DFT results

compound & symmetry & system & theory & remark & result \\
\hline
orthorhombic Ba(ClO$_{4}$)$_{2}$ & Fddd & p-type carriers & HSE06 + spin-orbit coupling & The holes are so heavy that they may hop rather than move in bands, which the calculation assumes & largest ratio of power factor to scattering time at 300 K 12 ×10¹⁰ W/(m K² s); largest ratio of power factor to scattering time at 600 K 14 ×10¹⁰ W/(m K² s); largest ratio of power factor to scattering time at 900 K 13 ×10¹⁰ W/(m K² s) \\
orthorhombic Pd$_{2}$As & Cmc2$_{1}$ & p-type carriers & HSE06 + spin-orbit coupling & - & largest ratio of power factor to scattering time at 600 K 0.017 ×10¹⁰ W/(m K² s); largest ratio of power factor to scattering time at 900 K 0.80 ×10¹⁰ W/(m K² s) \\
monoclinic ordered GeSe$_{0.2}$S$_{0.8}$ & C2/m & p-type carriers & r²SCAN + spin-orbit coupling & The undoped crystal's own electrons and holes change the coefficient by 10 μV/K or more up to 10¹⁸ per cm³ at 300 K, up to 10¹⁹ at 600 K and up to 10¹⁹ at 900 K, and the second set's often at heavier doping and lower temperature too. Those values hang on the gap, and on giving electrons and holes the same relaxation time. r2SCAN usually makes a gap too narrow. HSE06 gives these bands a gap of 0.14 eV & largest ratio of power factor to scattering time at 300 K 4.8 ×10¹⁰ W/(m K² s); largest ratio of power factor to scattering time at 600 K 26 ×10¹⁰ W/(m K² s); largest ratio of power factor to scattering time at 900 K 68 ×10¹⁰ W/(m K² s) \\
trigonal Ba$_{2}$H$_{3}$Br & P$\bar{3}$m1 & conduction-band electrons & r²SCAN + spin-orbit coupling & - & (PF/τ)_max (600 K, abs(S) ≥ 100 μV/K) 34 ×10¹⁰ W/(m K² s) \\
orthorhombic SrS$_{3}$ & Aea2 & conduction-band electrons & r²SCAN + spin-orbit coupling & - & largest ratio of power factor to scattering time at 300 K 12 ×10¹⁰ W/(m K² s); largest ratio of power factor to scattering time at 600 K 27 ×10¹⁰ W/(m K² s); largest ratio of power factor to scattering time at 900 K 39 ×10¹⁰ W/(m K² s) \\
triclinic SrLa$_{5}$F$_{17}$ & P1 & conduction-band electrons & r²SCAN + spin-orbit coupling & The electrons are so heavy that they may hop rather than move in bands, which the calculation assumes & largest ratio of power factor to scattering time at 300 K 0.65 ×10¹⁰ W/(m K² s); largest ratio of power factor to scattering time at 600 K 0.57 ×10¹⁰ W/(m K² s); largest ratio of power factor to scattering time at 900 K 0.45 ×10¹⁰ W/(m K² s) \\
InGa4Sb5 & R3m & holes & HSE06 + spin-orbit coupling & - & (PF/τ)_max (600 K, abs(S) ≥ 100 μV/K) 6.1 ×10¹⁰ W/(m K² s); (PF/τ)_max (900 K, abs(S) ≥ 100 μV/K) 12 ×10¹⁰ W/(m K² s) \\
ZrGeSe3S & Cmc21 & electrons & r²SCAN + spin-orbit coupling & The undoped crystal's own electrons and holes change the coefficient by 10 μV/K or more up to 10¹⁸ per cm³ at 900 K, and the second set's often at heavier doping and lower temperature too. Those values hang on the gap, and on giving electrons and holes the same relaxation time. r2SCAN usually makes a gap too narrow. HSE06 gives these bands a gap of 1.24 eV & largest ratio of power factor to scattering time at 300 K 12 ×10¹⁰ W/(m K² s); largest ratio of power factor to scattering time at 600 K 25 ×10¹⁰ W/(m K² s); largest ratio of power factor to scattering time at 900 K 33 ×10¹⁰ W/(m K² s) \\
monoclinic MgZn$_{2}$(AsO$_{4}$)$_{2}$ & P2$_{1}$/c & conduction-band electrons & HSE06 + spin-orbit coupling & - & largest ratio of power factor to scattering time at 600 K 7.3 ×10¹⁰ W/(m K² s); largest ratio of power factor to scattering time at 900 K 13 ×10¹⁰ W/(m K² s) \\
monoclinic Sr$_{2}$Ti$_{6}$O$_{11}$N$_{2}$ & Cm & p-type carriers & r²SCAN + spin-orbit coupling & The holes are so heavy that they may hop rather than move in bands, which the calculation assumes & largest ratio of power factor to scattering time at 300 K 4.6 ×10¹⁰ W/(m K² s); largest ratio of power factor to scattering time at 600 K 5.7 ×10¹⁰ W/(m K² s); largest ratio of power factor to scattering time at 900 K 7.3 ×10¹⁰ W/(m K² s) \\
orthorhombic Te$_{2}$SO$_{7}$ & Pmn2$_{1}$ & p-type carriers & HSE06 + spin-orbit coupling & - & largest ratio of power factor to scattering time at 300 K 7.8 ×10¹⁰ W/(m K² s); largest ratio of power factor to scattering time at 600 K 18 ×10¹⁰ W/(m K² s); largest ratio of power factor to scattering time at 900 K 25 ×10¹⁰ W/(m K² s) \\
Tl2Se3 & C2/c & electrons & HSE06 + spin-orbit coupling & - & (PF/τ)_max (300 K, abs(S) ≥ 100 μV/K) 8.7 ×10¹⁰ W/(m K² s); (PF/τ)_max (600 K, abs(S) ≥ 100 μV/K) 37 ×10¹⁰ W/(m K² s) \\
cubic TiRuIrIn & F$\bar{4}$3m & conduction-band electrons & r²SCAN + spin-orbit coupling & The undoped crystal's own electrons and holes change the coefficient by 10 μV/K or more up to 10²¹ per cm³ at 300 K, up to 10²¹ at 600 K and up to 10²¹ at 900 K, and the second set's often at heavier doping and lower temperature too. Those values, of which some even have their sign reversed, hang on the overlap, and on giving electrons and holes the same relaxation time. HSE06 gives these bands a gap of 0.26 eV & largest ratio of power factor to scattering time at 300 K 20 ×10¹⁰ W/(m K² s); largest ratio of power factor to scattering time at 600 K 43 ×10¹⁰ W/(m K² s); largest ratio of power factor to scattering time at 900 K 36 ×10¹⁰ W/(m K² s) \\
SrIr2P2 & P3221 & electrons & r²SCAN + spin-orbit coupling & The undoped crystal's own electrons and holes change the coefficient by 10 μV/K or more up to 10¹⁸ per cm³ at 300 K, up to 10²⁰ at 600 K and up to 10²⁰ at 900 K, and the second set's often at heavier doping and lower temperature too. Those values hang on the gap, and on giving electrons and holes the same relaxation time. r2SCAN usually makes a gap too narrow. HSE06 gives these bands a gap of 0.51 eV & (PF/τ)_max (300 K, abs(S) ≥ 100 μV/K) 18 ×10¹⁰ W/(m K² s) \\
tetragonal CuZn$_{2}$GaTe$_{4}$ & I$\bar{4}$2m & conduction-band electrons & r²SCAN + spin-orbit coupling & The undoped crystal's own electrons and holes change the coefficient by 10 μV/K or more up to 10¹⁸ per cm³ at 900 K, and the second set's often at heavier doping and lower temperature too. Those values hang on the gap, and on giving electrons and holes the same relaxation time. r2SCAN usually makes a gap too narrow. HSE06 gives these bands a gap of 1.54 eV & largest ratio of power factor to scattering time at 300 K 5.9 ×10¹⁰ W/(m K² s); largest ratio of power factor to scattering time at 600 K 20 ×10¹⁰ W/(m K² s); largest ratio of power factor to scattering time at 900 K 36 ×10¹⁰ W/(m K² s) \\
rhombohedral Sn$_{3}$TeS$_{8}$ & R$\bar{3}$m & conduction-band electrons & HSE06 + spin-orbit coupling & - & largest ratio of power factor to scattering time at 300 K 5.6 ×10¹⁰ W/(m K² s); largest ratio of power factor to scattering time at 600 K 15 ×10¹⁰ W/(m K² s); largest ratio of power factor to scattering time at 900 K 28 ×10¹⁰ W/(m K² s) \\
tetragonal CsAgCl$_{3}$ & I4/mmm & conduction-band electrons & HSE06 + spin-orbit coupling & - & largest ratio of power factor to scattering time at 300 K 1.1 ×10¹⁰ W/(m K² s); largest ratio of power factor to scattering time at 600 K 2.0 ×10¹⁰ W/(m K² s); largest ratio of power factor to scattering time at 900 K 2.1 ×10¹⁰ W/(m K² s) \\
monoclinic Sn(SeO$_{3}$)$_{2}$ & P2$_{1}$/c & p-type carriers & HSE06 + spin-orbit coupling & - & largest ratio of power factor to scattering time at 300 K 7.7 ×10¹⁰ W/(m K² s); largest ratio of power factor to scattering time at 600 K 15 ×10¹⁰ W/(m K² s); largest ratio of power factor to scattering time at 900 K 20 ×10¹⁰ W/(m K² s) \\
orthorhombic Cu$_{2}$GeS$_{3}$ & Imm2 & conduction-band electrons & r²SCAN + spin-orbit coupling & The undoped crystal's own electrons and holes change the coefficient by 10 μV/K or more up to 10¹⁹ per cm³ at 300 K, up to 10²⁰ at 600 K and up to 10²⁰ at 900 K, and the second set's often at heavier doping and lower temperature too. Those values hang on the overlap, and on giving electrons and holes the same relaxation time. r2SCAN can close a real gap. HSE06 gives these bands a gap of 0.65 eV & largest ratio of power factor to scattering time at 300 K 8.2 ×10¹⁰ W/(m K² s); largest ratio of power factor to scattering time at 600 K 23 ×10¹⁰ W/(m K² s); largest ratio of power factor to scattering time at 900 K 34 ×10¹⁰ W/(m K² s) \\
rhombohedral K$_{4}$Ru(NO$_{2}$)$_{6}$ & R$\bar{3}$ & conduction-band electrons & r²SCAN + spin-orbit coupling & The electrons are so heavy that they may hop rather than move in bands, which the calculation assumes & largest ratio of power factor to scattering time at 300 K 5.7 ×10¹⁰ W/(m K² s); largest ratio of power factor to scattering time at 600 K 5.1 ×10¹⁰ W/(m K² s); largest ratio of power factor to scattering time at 900 K 3.9 ×10¹⁰ W/(m K² s) \\
monoclinic ScO$_{2}$ & C2/m & conduction-band electrons & HSE06 + spin-orbit coupling & - & largest ratio of power factor to scattering time at 300 K 19 ×10¹⁰ W/(m K² s); largest ratio of power factor to scattering time at 600 K 39 ×10¹⁰ W/(m K² s); largest ratio of power factor to scattering time at 900 K 55 ×10¹⁰ W/(m K² s) \\
rhombohedral HgGaSbTe & R3m & p-type carriers & r²SCAN + spin-orbit coupling & The undoped crystal's own electrons and holes change the coefficient by 10 μV/K or more up to 10¹⁸ per cm³ at 300 K, up to 10¹⁹ at 600 K and up to 10²⁰ at 900 K, and the second set's often at heavier doping and lower temperature too. Those values, of which some even have their sign reversed, hang on the gap, and on giving electrons and holes the same relaxation time. r2SCAN can close a real gap. HSE06 gives these bands a gap of 0.01 eV & largest ratio of power factor to scattering time at 300 K 3.3 ×10¹⁰ W/(m K² s); largest ratio of power factor to scattering time at 600 K 12 ×10¹⁰ W/(m K² s); largest ratio of power factor to scattering time at 900 K 23 ×10¹⁰ W/(m K² s) \\
In2TeS4 & I4/m & electrons & HSE06 + spin-orbit coupling & - & largest ratio of power factor to scattering time at 300 K 8.9 ×10¹⁰ W/(m K² s); largest ratio of power factor to scattering time at 600 K 22 ×10¹⁰ W/(m K² s); largest ratio of power factor to scattering time at 900 K 34 ×10¹⁰ W/(m K² s) \\
monoclinic TeSe$_{2}$O$_{6}$ & P2$_{1}$/c & conduction-band electrons & HSE06 + spin-orbit coupling & - & largest ratio of power factor to scattering time at 300 K 8.0 ×10¹⁰ W/(m K² s); largest ratio of power factor to scattering time at 600 K 21 ×10¹⁰ W/(m K² s); largest ratio of power factor to scattering time at 900 K 32 ×10¹⁰ W/(m K² s) \\
tetragonal Ga$_{2}$Se$_{3}$ & I4$_{1}$md & p-type carriers & r²SCAN + spin-orbit coupling & - & (PF/τ)_max (300 K, abs(S) ≥ 100 μV/K) 6.4 ×10¹⁰ W/(m K² s) \\
tetragonal LaAg$_{5}$F$_{8}$ & I$\bar{4}$m2 & conduction-band electrons & r²SCAN + spin-orbit coupling & - & largest ratio of power factor to scattering time at 300 K 3.2 ×10¹⁰ W/(m K² s); largest ratio of power factor to scattering time at 600 K 8.7 ×10¹⁰ W/(m K² s); largest ratio of power factor to scattering time at 900 K 16 ×10¹⁰ W/(m K² s) \\
Ag4Hg3Sn2Se9 & P1 & holes & HSE06 + spin-orbit coupling & - & (PF/τ)_max (300 K, abs(S) ≥ 100 μV/K) 5.2 ×10¹⁰ W/(m K² s) \\
monoclinic In$_{2}$Se$_{2}$S & C2/m & conduction-band electrons & r²SCAN + spin-orbit coupling & - & largest ratio of power factor to scattering time at 300 K 7.4 ×10¹⁰ W/(m K² s); largest ratio of power factor to scattering time at 600 K 20 ×10¹⁰ W/(m K² s); largest ratio of power factor to scattering time at 900 K 36 ×10¹⁰ W/(m K² s) \\
tetragonal ordered CuIn$_{0.5}$Al$_{0.5}$Te$_{2}$ & I$\bar{4}$ & p-type carriers & HSE06 + spin-orbit coupling & - & (PF/τ)_max (600 K, abs(S) ≥ 100 μV/K) 18 ×10¹⁰ W/(m K² s) \\
monoclinic BiAsTe$_{3}$ & P2$_{1}$/m & p-type carriers & r²SCAN + spin-orbit coupling & The undoped crystal's own electrons and holes change the coefficient by 10 μV/K or more up to 10¹⁸ per cm³ at 300 K, up to 10²⁰ at 600 K and up to 10²⁰ at 900 K, and the second set's often at heavier doping and lower temperature too. Those values, of which some even have their sign reversed, hang on the gap, and on giving electrons and holes the same relaxation time. r2SCAN usually makes a gap too narrow. HSE06 gives these bands a gap of 0.40 eV & largest ratio of power factor to scattering time at 300 K 17 ×10¹⁰ W/(m K² s); largest ratio of power factor to scattering time at 600 K 31 ×10¹⁰ W/(m K² s); largest ratio of power factor to scattering time at 900 K 37 ×10¹⁰ W/(m K² s) \\
trigonal LaScTeO$_{6}$ & P$\bar{3}$1c & p-type carriers & r²SCAN + spin-orbit coupling & - & largest ratio of power factor to scattering time at 300 K 11 ×10¹⁰ W/(m K² s); largest ratio of power factor to scattering time at 600 K 16 ×10¹⁰ W/(m K² s); largest ratio of power factor to scattering time at 900 K 17 ×10¹⁰ W/(m K² s) \\
Ag2CdSnS4 & Pc & holes & HSE06 + spin-orbit coupling & - & largest ratio of power factor to scattering time at 300 K 10 ×10¹⁰ W/(m K² s); largest ratio of power factor to scattering time at 600 K 27 ×10¹⁰ W/(m K² s); largest ratio of power factor to scattering time at 900 K 38 ×10¹⁰ W/(m K² s) \\